Within r2SCAN+rVV10, BaYSe2F [P4/mmm] is found to have a m_h (∥ ab) of 0.37 m_e and a hole effective mass along the c axis of 2.1 m_e.
Within r2SCAN+rVV10, triclinic C32H24Cl2Cu2N4O6 [P-1, triclinic] is found to have a hole effective mass m_h* at 15° to the [011] axis of 22 m_e.
rhombohedral Li2ZnMnCl6 [R3, rhombohedral] was studied in r2SCAN+U, where its m_h (∥ ab) equals 8.7 m_e and its hole effective mass along the c axis equals 46 m_e.
monoclinic MnSiF6 [P21/c, monoclinic] was studied in r2SCAN+U, where its hole effective mass along [010] equals 6.9 m_e and its effective hole mass parallel to a equals 37 m_e.
Within DFT (r2SCAN), monoclinic KFeNbSe3 [P21/m, monoclinic] is found to have a hole effective mass along [010] of 0.46 m_e, a hole effective mass m_h* at 2° to the [101] axis of 1.4 m_e and a hole effective mass m_h* at 6° to the [10−1] axis of 20 m_e.
Within DFT (r2SCAN), orthorhombic KPtO2 [Cmcm, orthorhombic] is found to have a hole effective mass along the c axis of 0.51 m_e.
Within DFT (r2SCAN), monoclinic Y2ZnPtO6 [P21/c, monoclinic] is found to have a hole mass 23° off the bc-plane normal of 1.5 m_e, a hole effective mass along [010] of 1.8 m_e and a hole effective mass m_h* at 3° to the [10−1] axis of 3.1 m_e.
Within r2SCAN+U, Rb(UO2)2(C2O4)2(OH)·2H2O [P21/m] is found to have a [10−1] hole mass of 1.3 m_e.
Within r2SCAN+rVV10, monoclinic KLiTiTe3 [P21/m, monoclinic] is found to have a hole effective mass along [010] of 0.088 m_e, a m_h* (3° from a) of 8.0 m_e and a valence-band hole effective mass at an angle of 3° to the reciprocal axis c* of 9.1 m_e.
Rb2KAu3Bi2 [R-3m] was studied in r2SCAN+rVV10, where its m_h (∥ ab) equals 0.71 m_e and its hole effective mass along the c axis equals 0.34 m_e.
Within r2SCAN+rVV10, triclinic C5H12CuIN2S [P-1, triclinic] is found to have a m_h* (9° from a) of 2.1 m_e and a hole effective mass at 9° from the b axis of 7.0 m_e.
Within r2SCAN+U, BaLa8CoSi6O26 [P1] is found to have an effective hole mass parallel to a of 6.9 m_e.
Within DFT (r2SCAN), mullite-type Bi2Al4O9 is found to have an effective hole mass parallel to a of 0.93 m_e, a hole effective mass along the c axis of 3.5 m_e and a hole effective mass along [010] of 5.3 m_e.
rhombohedral ZnHfN2 [R-3m, rhombohedral] was studied in DFT (r2SCAN), where its m_h (∥ ab) equals 0.53 m_e and its hole effective mass along the c axis equals 0.93 m_e.
Within r2SCAN+U+rVV10, trigonal LiBaVCl6 [P312, trigonal] is found to have a m_h (∥ ab) of 5.1 m_e and a hole effective mass along the c axis of 4.4 m_e.
BaBON [P21/c] was studied in DFT (r2SCAN), where its hole mass 13° off the c-axis equals 1.7 m_e, its hole effective mass along [010] equals 4.7 m_e and its hole mass 13° off the bc-plane normal equals 6.9 m_e.